DFT results

When intermetallic TaMnFeGa [F4̄3m] is calculated with r2SCAN meta-GGA, the computed Eg is 0.00 eV.
When lithium replacing strontium in Sr₅SeS₄ [C2/m] (4i site, fractional coordinates 0.4, 0, 0.6, growth regime where this defect forms most readily) is calculated with r2SCAN+rVV10 with HSE06 band edges, the E_form (EF at midgap) is 0.53 eV.
We ran r2SCAN meta-GGA on Ni₅ZnS (nickel zinc sulfide) [P4/mmm] and found that its L* value is 83, its a* value is -2, its CIELAB b* (+ yellow, − blue) is 4 and its CIELAB chroma is 4.
When intermetallic VFeRu₂ [Fm3̄m] is calculated with r2SCAN meta-GGA, the nearest-neighbour Fe–Ru distance is 2.58 angstrom and the nearest-neighbour V–Ru distance is 2.58 angstrom.
When Cu₃Te₄Cl₄ [Fddd] is calculated with optB86b-vdW, the average volume per atom is 25.3 Å^3/atom.
We ran r2SCAN+SOC on C15H16N2O [Cc] and found that its valence-band spin splitting is 0.00 meV and its spin splitting ΔCB is 0.00 meV.
We ran r2SCAN meta-GGA on Ca2Zn15Al2 [R-3m] and found that its Drude plasma frequency is 4.53 eV, its root mean square (RMS) electron velocity on the Fermi surface is 7.62 ×10⁵ m/s, its ρ0 × λ is 19.4 ×10⁻¹⁶ Ω m², its minimum plasma frequency is 4.53 eV, its ħω_p (max) is 4.54 eV and its product of resistivity and electron mean free path along the most favourable axis is 18.6 ×10⁻¹⁶ Ω m².
We ran r2SCAN meta-GGA on Li₂SnTe₃ (lithium tin telluride) [Cm] (ordered, space group Cm) and found that its average volume per atom is 32.3 Å^3/atom.
We ran r2SCAN+rVV10 with HSE06 band edges on GeTe (112̄0) [R3m] with a ZrTe (101̄1) [P6̄m2] overlayer (remark: this method failed a lab check: a barrier's change between two metals on one substrate) and found that its n-SBH is 0.456 eV.
We ran r2SCAN+rVV10 on Cs₃Ce₂BiTe₆ (cesium cerium bismuth telluride) [C2/m] and found that its magnitude of the spin contribution to the cerium magnetic moment in the presence of SOC is 1.04 Bohr magnetons.
We ran HSE06 hybrid DFT on silver in an interstitial position in a-TeO₂ (remark: this method failed its lab check; a learned potential made the glass; the carrier often lies away from the defect) and found that its site-to-site standard deviation of the ε(+3/+2) transition level relative to the valence band maximum is 0.49 eV and its site-to-site standard deviation of the ε(+3/+1) transition level relative to the valence band maximum is 0.20 eV.
We ran r2SCAN meta-GGA on Nb2Te3 [P21/m] and found that its niobium 4d density of states at the Fermi energy per eV per niobium atom is 0.82, its tellurium 5s density of states at the Fermi energy per eV per tellurium atom is 0.008 and its tellurium 5p density of states at the Fermi energy per eV per tellurium atom is 0.13.
We ran r2SCAN meta-GGA on GaSiO₂ [C2] and found that its computed Eg is 0.00 eV.
When the neutral silicon self-interstitial in Zr₂Pt₃PdSi₄ (zirconium platinum palladium silicide) [P4̄m2] (vs. pure elements, 40 atoms/cell) is calculated with r2SCAN meta-GGA, the E_f is 3.43 eV.
We ran r2SCAN+rVV10 with HSE06 band edges on iron replacing niobium in Rb₂AgNbS₄ (rubidium silver niobium sulfide) [Fddd] and found that its PL FWHM (300 K, electron capture, initial charge 0) is 0.39 eV.
We ran r2SCAN meta-GGA on intermetallic Zr₂Zn₂Sn [Cmmm] and found that its modulus of the zinc nuclear quadrupole coupling e²Qq/h is 10.4 MHz, its position of the highest-frequency peak in the zinc NQR spectrum is 3.08 MHz, its EFG Vzz (Sn) is 12.5 ×10²¹ V/m² and its Sn-site field-gradient asymmetry parameter is 1.
When MgHf₂ZrN (magnesium hafnium zirconium nitride) [P4/mmm] is calculated with r2SCAN meta-GGA, the wavelength of the reflectance dip is 550 nm and the dip reflectance is 47 %.
When L12 Ni3Co [Pm-3m] (+2.4% biaxial strain in the (001) plane) is calculated with r2SCAN meta-GGA (remark: doubtful: the cells may be in different spin or electronic states, so their differences needn't come from the stated change), the volumetric mass density is 9.102 g/cm3, the ⟨dNN⟩ is 2.452 angstrom, the shortest Co nearest-neighbour distance is 2.452 angstrom and the perpendicular strain ε⊥ along the (001) normal is -3.670 %.
When CdHgZn2Se4 [R3m] is calculated with SOGGA (remark: without LO-TO splitting), the highest optical phonon frequency at Γ is 226 1/cm.
We ran r2SCAN meta-GGA on intermetallic Hg₂Al [P6₃mc] and found that its lowest Γ-point phonon frequency excluding acoustic modes (imaginary reported as negative) is 45.15 1/cm.
When IrSbAs [P2₁/c] is calculated with r2SCAN shifted to the HSE06 gap, the computed absorption onset relative to the band gap is 0.20 eV, the direct absorption onset at α = 10 μm⁻¹ is 1.79 eV, the 589 nm absorption coefficient due to k-conserving transitions is 27 per μm and the theoretical maximum power conversion efficiency of a 0.5 μm thick solar cell from direct absorption is 27.6 %.
When intermetallic MgAu₁₂In₃ [P4/mmm] is calculated with r2SCAN meta-GGA, the gold 5d density of states at the Fermi energy per eV per gold atom is 0.096, the indium 5s density of states at the Fermi energy per eV per indium atom is 0.14 and the indium 5p density of states at the Fermi energy per eV per indium atom is 0.47.
We ran r2SCAN+U and HSE06 on MgCoCr₄O₈ (magnesium cobalt chromium oxide) [I4̄m2] and found that its high-frequency dielectric constant is 4.32, its lattice contribution to the static dielectric constant is 4.77, its refr. index is 2.08, its birefringence is 0.003, its below-gap reflectance is 0.123 and its electronic polarizability αe is 18.2 Å³ per formula unit.
When Al₈Ge (aluminum germanide) [I4/mmm] is calculated with r2SCAN meta-GGA, the aluminum 3p density of states at the Fermi energy per eV per aluminum atom is 0.23, the germanium 4s density of states at the Fermi energy per eV per germanium atom is 0.095 and the germanium 4p density of states at the Fermi energy per eV per germanium atom is 0.30.